Formula  Symmetry  Functional  Remark  Result
Be3BAs4  No. 121  r2SCAN meta-GGA  -  unit cell volume (16 atoms) 258.7 Å³
Rb2SiF6  No. 225  DFT (PBEsol)  -  unit cell volume (Z = 4) 593.8 Å³
Zr2MoAu  No. 225  r2SCAN+D3(BJ)-ATM+SOC  -  unit cell volume 301.6 Å³; number of formula units Z 4
Al2Te2BrI  No. 8  r2SCAN+D3(BJ)  -  unit cell volume (12 atoms) 418.0 Å³
Pt3CuAl2  P4/mmm  DFT (PBEsol)  -  unit cell volume 83.18 Å³; number of formula units Z 1
CuCdGe2As4  No. 82  DFT (PBEsol)  -  unit cell volume (16 atoms) 368.5 Å³; volume per atom 23.03 Å³
Ge2Sn  No. 164  DFT (PBE)  -  unit cell volume (Z = 2) 168.3 Å³
NaZn2Al2  No. 139  DFT (PBEsol)  -  unit cell volume 187.4 Å³; number of formula units Z 2
LaAu3GaAl  P2/m  DFT (PBE)  -  unit cell volume (Z = 1) 122.2 Å³
ZrSi2  No. 180  r2SCAN meta-GGA  -  unit cell volume 149.6 Å³; number of atoms in the cell 9
Si3C2Ge  No. 119  PET-OMAD-S (machine-learned potential)  -  unit cell volume 158.3 Å³; number of formula units Z 2; volume per atom 13.19 Å³
Sc2Pt6B  Fm-3m  SevenNet-0 (machine-learned potential)  -  unit cell volume 558.9 Å³; number of atoms in the cell 36
low cristobalite (SiO2)  -  BKS (force field)  -  unit cell volume (12 atoms) 158.1 Å³
Ta5Pt  No. 65  WC  -  unit cell volume (12 atoms) 205.9 Å³; volume per atom 17.16 Å³
zinc blende AlN  -  DFT-LDA  -  unit cell volume (Z = 4) 82.41 Å³
Ga4P3Bi  No. 215  r2SCAN meta-GGA  -  unit cell volume 182.1 Å³; number of atoms in the cell 8; volume per atom 22.76 Å³
MgLaCuAsP  No. 8  DFT (PBEsol)  -  unit cell volume (Z = 6) 627.3 Å³
Zn4InScO7  P63/mmc  DFT (PBE)  -  unit cell volume 334.3 Å³; number of atoms in the cell 26
Sr3Be4N4Te  P4/nbm  r2SCAN meta-GGA  -  unit cell volume 363.4 Å³; number of atoms in the cell 24; volume per atom 15.14 Å³
Y2VAsO8  No. 119  revTPSS  -  unit cell volume 322.6 Å³; number of atoms in the cell 24; volume per atom 13.44 Å³
Mg3CdCu2Te6  No. 6  DFT (PBE)  -  unit cell volume (12 atoms) 379.6 Å³; volume per atom 31.63 Å³
Ba4AsBrCl4  No. 8  PET-OMat-S (machine-learned potential)  -  unit cell volume 770.7 Å³; number of formula units Z 2; volume per atom 38.53 Å³
LiGdO2  No. 166  r2SCAN meta-GGA  -  unit cell volume (hexagonal axes) 152.5 Å³; number of formula units Z 3
LiCuHfBr6  No. 146  OFR2  doubtful: the cell isn't fully relaxed  unit cell volume (hexagonal axes, Z = 3) 714.9 Å³